First-principles data

Task: estimate the r2SCAN+rVV10 result for the (001) surface of Cs2PSe5 (P-1) (terminated by Se over Cs, from the bulk band edges).
Answer: surface EA 2.6 eV

Task: estimate the DFT (r2SCAN) result for Sc5Ga5Al2 (C2/m).
Answer: optical reflectivity R at 450 nm 50 %, optical reflectivity R at 550 nm 51 %, optical reflectivity R at 633 nm 53 % and optical reflectivity R at 650 nm 53 %

Q: What does HSE06 + SOC give for hole carriers in SnN2S2 (C2/m)?
A: The thermopower S with 1e+18 carriers/cm³ at 900 K is 786 μV/K, the thermopower S with 1e+19 carriers/cm³ at 900 K is 588 μV/K, the thermopower S with 1e+20 carriers/cm³ at 900 K is 390 μV/K and the thermopower S with 1e+21 carriers/cm³ at 900 K is 192 μV/K.

Q: What does DFT (r2SCAN) give for the (001) surface of Zr4IrSi4 (C2/m)?
A: The specific surface energy is 1.9 J m⁻².